DFT results

At the r2SCAN meta-GGA level, niobium phosphide in No. 187 shows a resistivity times mean free path, ρλ (in the basal plane) of 54.02 10⁻¹⁶ Ω m² and a resistivity times mean free path, ρλ (along c) of 32.88 10⁻¹⁶ Ω m². According to PBEsol, fully quasi-harmonic, NbSiSb in P4/nmm has a mean linear thermal expansion at 300 K in the full quasi-harmonic approximation by PBEsol of 8.1 10⁻⁶/K. According to r2SCAN meta-GGA, ScNiP in F-43m has a highest zone-centre line's slope with pressure of 3.96 cm⁻¹ per GPa, a highest zone-centre line's Grüneisen parameter of 1.76, a highest Raman-active line's slope with pressure of 3.96 cm⁻¹ per GPa, a least Grüneisen parameter of a zone-centre line above 50 cm⁻¹ of 1.76, a bulk modulus under hydrostatic pressure of 140 GPa and a highest vibration at Γ, without the longitudinal shift of 314 cm⁻¹. According to DFT (PBEsol), MoGeSi in No. 107 has a lowest optical phonon at the zone centre (negative if imaginary) of 201.1 cm⁻¹, a resistivity from phonons at 300 K (in the basal plane) of 20.05 μΩ cm, a resistivity from phonons at 300 K (along c) of 14.28 μΩ cm, an electron-phonon coupling constant λ of 0.089 and an electrons' mean free path at 300 K of 31.30 nm.